{"compound": "NiMo6Te8", "space_group": "P1", "method": "DFT (r2SCAN)", "bulk modulus B_0 [GPa]": 45}
{"compound": "C15 LaRu2", "space_group": "Fd-3m", "method": "HSEsol", "net magnetic moment μ [μB per atom]": 0.15}
{"compound": "tetragonal Au5 Ca2 In1 Pd2", "space_group": "P4/mbm, no. 127", "method": "DFT (r2SCAN)", "DOS at E_F with SOC [per eV per atom]": 0.30}
{"compound": "tetragonal C1 O5 Sr3", "space_group": "I4/mcm, no. 140", "system": "sodium-for-strontium substitution (Na_Sr), Wyckoff site 8h, x = 0.18, y = 0.68, z = 0, growth conditions giving the lowest defect formation energy", "method": "r2SCAN with HSE06 band edges", "remark": "further charges may be stable", "E_form (E_F at midgap) [eV]": -1.32}
{"compound": "monoclinic Pt1 Sc2 Si2", "space_group": "C2/m, no. 12", "method": "DFT (r2SCAN)", "elastic stiffness constant C11 [GPa]": 221, "elastic stiffness constant C12 [GPa]": 109, "elastic stiffness constant C13 [GPa]": 95.8, "elastic stiffness constant C22 [GPa]": 214, "elastic stiffness constant C23 [GPa]": 72.4, "elastic stiffness constant C33 [GPa]": 194}
{"compound": "orthorhombic Ba4 Ir2 O10 Ru1", "space_group": "Cmc2_1, no. 36", "method": "DFT (r2SCAN)", "electron effective mass along a [m_0]": 2.8, "effective electron mass in the c direction [m_0]": 25, "electron effective mass along the b axis [m_0]": 32}
{"compound": "tetragonal Al2 Pt1 V1", "space_group": "P4/mmm, no. 123", "method": "PET-MAD-S 1.6 (machine-learned potential)", "modulus of rigidity (Hill average) [GPa]": 84.69, "E_Hill [GPa]": 218.6, "single-crystal elastic constant C11 [GPa]": 275.7, "single-crystal elastic constant C12 [GPa]": 147.0, "single-crystal elastic constant C13 [GPa]": 113.3, "single-crystal elastic constant C33 [GPa]": 269.7}
{"compound": "monoclinic Ba5 Bi2 O10", "space_group": "Cc, no. 9", "method": "DFT (r2SCAN)", "remark": "signs depend on the cell's orientation", "Pockels coefficient r23 [pm/V]": 1.90, "Pockels coefficient r13 [pm/V]": -1.15, "Pockels coefficient r21 [pm/V]": -0.24, "Pockels coefficient r33 [pm/V]": -0.11}
{"compound": "Pd5AuP", "space_group": "P4/mmm", "method": "DFT (r2SCAN)", "formation enthalpy [eV per atom]": -0.34}
{"compound": "largely disordered AlHf/ZrO2", "method": "DFT (r2SCAN)", "remark": "a learned potential made the glass", "separated-electrode WF [eV]": 3.761, "W_sep (unrelaxed) [J/m2]": 3.699}
{"compound": "monoclinic Ag1 Co1 O6 Te1", "space_group": "Cc, no. 9", "method": "r2SCAN+U", "electron m* at 27° relative to the a axis [m_0]": 1.9, "electron effective mass along the b axis [m_0]": 2.7, "electron effective mass m_e* at 2° to [101] [m_0]": 3.2}
{"compound": "marcasite-type OsTe2", "system": "oxygen-for-tellurium substitution (O_Te)", "method": "r2SCAN with HSE06 band edges", "remark": "further charges may be stable", "zero-phonon line energy E_ZPL for capture of a hole by the defect with charge -1 [eV]": 0.94, "structural relaxation energy after a defect of charge -1 captures a hole [eV]": 0.47, "average vibrational quantum for hole capture by a center of charge -1 [meV]": 11, "lower-bound estimate of the Huang–Rhys parameter S for hole trapping in charge state -1": 44.5, "classical barrier ΔE_b for non-radiative hole capture in the -1 charge state [eV]": 0.11, "vertical emission energy for radiative hole capture by the -1 state [eV]": 0.46}
{"compound": "low-temperature covellite (CuS)", "system": "holes", "method": "r2SCAN+SOC", "remark": "The undoped crystal's own electrons and holes change the coefficient by 10 μV/K or more up to 10²¹ per cm³ at 300 K, up to 10²¹ at 600 K and up to 10²¹ at 900 K, and the second set's often at heavier doping and lower temperature too. Those values hang on the overlap, and on giving electrons and holes the same relaxation time. r2SCAN can close a real gap. HSE06 gives these bands no gap", "thermoelectric power at 300 K and a carrier density of 1e+18 cm⁻³ [μV K⁻¹]": 8, "thermoelectric power at 300 K and a carrier density of 1e+19 cm⁻³ [μV K⁻¹]": 8, "thermoelectric power at 300 K and a carrier density of 1e+20 cm⁻³ [μV K⁻¹]": 8, "thermoelectric power at 300 K and a carrier density of 1e+21 cm⁻³ [μV K⁻¹]": 7}
{"compound": "rhombohedral Ba6 N6 O1 Os2", "space_group": "R-3, no. 148", "method": "DFT (r2SCAN)", "NN Os–N separation [Å]": 1.82, "NN Ba–O separation [Å]": 2.71}
{"compound": "cubic Hf1 In1 Mn4", "space_group": "F-43m, no. 216", "method": "DFT (r2SCAN)", "shear modulus G [GPa]": 66.1, "modulus of elasticity [GPa]": 147, "ν": 0.11, "calculated density [g/cc]": 8.84, "B [GPa]": 62.9, "universal anisotropic index": 0.16}
{"compound": "triclinic B1 Co1 O6 W1", "space_group": "P1, no. 1", "method": "r2SCAN+U", "calculated density [g/cc]": 6.40, "ΔE vs. competing phases [meV/atom]": 106}
{"compound": "GePO3F", "space_group": "P21/c", "method": "r2SCAN+SOC", "spin splitting of the valence band [meV]": 0.00, "valence-band spin-splitting coefficient α [eV Å]": 0.00, "energy separation of the spin-split conduction bands [meV]": 0.00, "SOC-induced spin-splitting parameter α (conduction band) [eV Å]": 0.00}
{"compound": "trigonal Mn3 O1 Ti3", "space_group": "P-31m, no. 162", "system": "(2,2) superlattice", "method": "hybrid DFT (HSE06)", "largest atomic spin magnetic moment [Bohr magnetons]": 3.756}
{"compound": "trigonal Cd1 Hg1 Mg2 Te4", "space_group": "P3m1, no. 156", "method": "DFT (r2SCAN)", "lowest optical-branch frequency at the BZ center (negative for an imaginary mode) [cm⁻¹]": 21.25}
{"compound": "tetragonal Ag1 Al4 Ca2 Ga3", "space_group": "P-4m2, no. 115", "method": "DFT (r2SCAN)", "imaginary part of the interband dielectric function at 3 eV": 23, "imaginary part of the interband dielectric function at 5 eV": 5.7}
{"compound": "tetragonal ordered Mg0.5Zn0.5S", "space_group": "I-42d, no. 122", "system": "P = 1 GPa", "method": "DFT (PBEsol)", "remark": "without LO-TO splitting", "highest optical phonon frequency at Γ [cm⁻¹]": 361}
{"compound": "Ni2P", "space_group": "P-62m", "method": "revTPSS", "spin moment at the Ni site [Bohr magnetons]": 0.00}
{"compound": "amorphous SnSbSe (atomic ratio Sn:Sb:Se = 9:16:75)", "method": "r2SCAN+rVV10", "remark": "a learned potential made the glass; this method failed its lab check; its conductivities tend to be low", "k_AF (T = 100 K) [W/(m K)]": 0.133, "k_AF (T = 150 K) [W/(m K)]": 0.140, "k_AF (T = 200 K) [W/(m K)]": 0.143, "k_AF (T = 250 K) [W/(m K)]": 0.145, "k_AF (T = 400 K) [W/(m K)]": 0.147, "k_AF (T = 500 K) [W/(m K)]": 0.147}
{"compound": "ScSi on Si(110), with segregated La", "method": "DFT (r2SCAN)", "specific interfacial energy [J/m2]": 0.36}
{"compound": "tetragonal Ag1 Al2 Cu1 Se4", "space_group": "I-42m, no. 121", "system": "(103) surface, outermost layer a half layer of Ag, subsurface Se", "method": "DFT (r2SCAN)", "average surface stress (f_xx + f_yy)/2 (positive in tension) [N/m]": 0.7}
{"compound": "orthorhombic La1 Pt4 Zn1", "space_group": "Cmmm, no. 65", "method": "DFT (r2SCAN)", "CIELAB lightness": 80, "CIE 1976 a* coordinate": 0.00, "CIELAB b*": 1, "C*": 1}
{"compound": "tetragonal Al1 Ge1 Mn2 Y1", "space_group": "I4mm, no. 107", "method": "DFT (r2SCAN)", "formation enthalpy [eV per atom]": -0.48}
{"compound": "WCo3Al2", "space_group": "P4/mmm", "method": "DFT (PBEsol)", "lowest optical-branch frequency at the BZ center (negative for an imaginary mode) [cm⁻¹]": 125.8}
{"compound": "monoclinic Mo4 Ti1 V1", "space_group": "C2/m, no. 12", "method": "DFT (r2SCAN)", "PDOS(E_F) of titanium 3d orbitals per eV per atom of Ti": 0.76, "PDOS(E_F) of vanadium 3d orbitals per eV per atom of V": 0.74, "PDOS(E_F) of molybdenum 4d orbitals per eV per atom of Mo": 0.41}
{"compound": "MgRh2Sn2", "space_group": "P4/mbm", "method": "DFT (r2SCAN)", "elastic stiffness constant C11 [GPa]": 179, "elastic stiffness constant C12 [GPa]": 103, "elastic stiffness constant C13 [GPa]": 117, "elastic stiffness constant C33 [GPa]": 165, "elastic stiffness constant C44 [GPa]": 60.1, "elastic stiffness constant C66 [GPa]": 50.3}
{"compound": "hexagonal Ni3 O8 Zn2", "space_group": "P6_3mc, no. 186", "system": "temp. 300 K", "method": "r2SCAN+U", "median MFP of heat-carrying phonons [nm]": 72, "median velocity of the phonons responsible for heat conduction [km/s]": 3.4, "median relaxation time τ of the heat carriers [ps]": 21}
{"compound": "triclinic Mn2 O8 P2 Sr1", "space_group": "P-1, no. 2", "method": "hybrid DFT (HSE06)", "calculated direct band gap [eV]": 5.03}